First-principles data

| Formula | Space group | System | Theory | Wavenumber below which vibrational modes carry 50% of the heat current [cm^-1] | Wavenumber below which vibrational modes carry 90% of the heat current [cm^-1] |
|---|---|---|---|---|---|
| Mg14ZnNiO16 | No. 123 | at 300 kelvin | r2SCAN+U | 70 | 330 |
| half-Heusler ScPdBi | - | at 300 kelvin | DFT-r2SCAN | 42 | 85 |
| RbFe(SO4)2 | No. 147 | at 300 kelvin | r2SCAN+U | 51 | 274 |
| Ca3Ce2ZrN6 | C2/m | at 300 K | DFT-r2SCAN | 70 | 197 |